formula; space group; functional; result
C14 Laves phase KAu₂; -; DFT-r2SCAN; "root-mean-square displacement of K along one axis at 298 K 0.122 Å; root-mean-square displacement of Au along one axis at 298 K 0.109 Å"
rhombohedral Ti₅CN₄; #166; DFT-r2SCAN; "root-mean-square displacement of Ti along one axis at 298 K 0.056 Å; root-mean-square displacement of C along one axis at 298 K 0.055 Å; root-mean-square displacement of N along one axis at 298 K 0.057 Å"